Simulation summary

| compound | symmetry | method | remark | result |
|---|---|---|---|---|
| sodium phosphanide | C2/c | r²SCAN+rVV10 | - | unit cell volume 233.4 Å³; number of formula units Z 4 |
| Ba2MgRh | R3m | SCAN | - | unit cell volume (hexagonal axes, 12 atoms) 476.1 Å³ |
| Y3IrAg2 | P-3m1 | PET-OMAD-S (machine-learned potential) | - | unit cell volume 128.6 Å³; number of atoms in the cell 6 |
| kusachiite (bismuth cuprate) | - | r²SCAN+U | - | unit cell volume (28 atoms) 423.1 Å³ |
| B2 iron rhodium | - | MACE-MPA-0 (machine-learned potential) | - | unit cell volume (2 atoms) 27.45 Å³ |
| Al7GaY8O24 | P-1 | r²SCAN0 | - | unit cell volume 404.0 Å³; number of formula units Z 1 |
| Pd8Cu | I4/mmm | MACE-MPA-0 (machine-learned potential) | - | unit cell volume (Z = 2) 272.8 Å³ |
| AlKPH | P63mc | GGA-PBEsol | - | unit cell volume (Z = 2) 159.0 Å³ |
| MgLa2Si2 | P4/mbm | r²SCAN+rVV10 | - | unit cell volume 252.8 Å³; number of formula units Z 2; volume per atom 25.28 Å³ |
| hexagonal nickel monoselenide | P63/mmc | r²SCAN | - | unit cell volume (Z = 2) 60.78 Å³ |
| NbKTe2 | P63/mmc | r²SCAN | - | unit cell volume 226.9 Å³; number of atoms in the cell 8 |
| BiGa2As | R3m | r²SCAN | - | unit cell volume (hexagonal axes, 12 atoms) 327.2 Å³ |
| CsMnCl4 | R-3 | r²SCAN+U+rVV10 | - | unit cell volume (hexagonal axes) 1554 Å³; number of formula units Z 9 |
| CdLi2Ge | P-6m2 | GGA-PBEsol | - | unit cell volume (4 atoms) 73.28 Å³ |
| La2Hf2O7 | C2/m | r²SCAN+D3(BJ)-ATM | - | unit cell volume 394.5 Å³; number of formula units Z 2 |
| TaTi3C3 | Cmcm | HSE06 | - | unit cell volume 320.9 Å³; number of atoms in the cell 28; volume per atom 11.46 Å³ |
| VBa2OF6 | Cc | PBE+U | - | unit cell volume 634.4 Å³; number of atoms in the cell 40 |
| NaScSe2O6 | Pnma | r²SCAN+rVV10 | - | unit cell volume 560.0 Å³; number of formula units Z 4; volume per atom 14.00 Å³ |
| Ga2Pt3Mn | C2/m | r²SCAN | - | unit cell volume 353.8 Å³; number of atoms in the cell 24 |
| TiSb2Rh9 | P-3m1 | GGA-PBEsol | - | unit cell volume 174.0 Å³; number of formula units Z 1; volume per atom 14.50 Å³ |
| tungstenite (tungsten(IV) sulfide) | P63/mmc | BEEF-vdW | - | unit cell volume (Z = 2) 117.4 Å³ |
| ScLuN2 | R-3m | r²SCAN | - | unit cell volume (hexagonal axes, 12 atoms) 148.7 Å³; volume per atom 12.39 Å³ |
| InAuAgBa2 | Pmmm | GGA-PBEsol | - | unit cell volume (Z = 2) 298.5 Å³ |
| TiHfSbP | P63mc | r²SCAN | - | unit cell volume 154.3 Å³; number of atoms in the cell 8 |
| In4Ge4Te3S | Pm | r²SCAN+D3(BJ) | - | unit cell volume (12 atoms) 358.2 Å³; volume per atom 29.85 Å³ |
| In3AuZr4 | P4/mmm | optB88-vdW | - | unit cell volume (8 atoms) 171.3 Å³ |
| Mg3TeSeS | Cc | r²SCAN | - | unit cell volume 652.6 Å³; number of atoms in the cell 24 |
| OsBi2LiO6 | R3 | r²SCAN | - | unit cell volume (hexagonal axes, Z = 3) 382.2 Å³; volume per atom 12.74 Å³ |
| Ag5Ir5YNa | Cmm2 | GGA-PBEsol | - | unit cell volume 439.2 Å³; number of atoms in the cell 24; volume per atom 18.30 Å³ |
| Ag2Sr2PAs | P-6m2 | TM | - | unit cell volume 140.6 Å³; number of formula units Z 1 |
| BiNd2LiO6 | P21/c | r²SCAN | - | unit cell volume 265.8 Å³; number of atoms in the cell 20 |
| AlBNAs | P-6m2 | MACE-MPA-0+D3(BJ) (machine-learned potential) | doubtful: it relaxed to a cell whose proportions differ from the given one's by over 8% | unit cell volume 56.24 Å³; number of atoms in the cell 4; volume per atom 14.06 Å³ |